DFT results

AM05 gives AlGa₂N₂Sb (Cm, monoclinic) a density of states within about 0.2 eV of the Fermi energy of 0.213 states/eV per atom.

rev-vdW-DF2 gives Sn₂VS₂Se₄ (C2/m, monoclinic) a density of states within about 0.2 eV of the Fermi energy of 0.484 states/eV per atom, an electron spin polarization in an energy window around E_F of 50.22 % and a largest single-site spin moment (m_max) of 0.812 μ_B.

PBEsol predicts that Sn₅Pd₄Co (P4/mmm, tetragonal) has a density of states within about 0.2 eV of the Fermi energy of 0.580 states/eV per atom.

r²SCAN gives TaNb2HfN4 (Pmm2) (on the lattice of TaNb2VN4) a density of states within about 0.2 eV of the Fermi energy of 0.346 states/eV per atom.